DFT results

Compound, Symmetry, Functional, r2SCAN average linear TEC in the range 300–1000 K [10⁻⁶/K], Thermal pressure coefficient αK_T at 300 K calculated with r²SCAN [MPa/K], r2SCAN-calculated mean Grüneisen constant at 300 K, Average linear CTE at 300 K (r2SCAN) [10⁻⁶/K]
Cd4Te3Se, P-43m, "r²SCAN+rVV10, quasi-harmonic to first order", 4.7, 0.59, 0.49, 4.4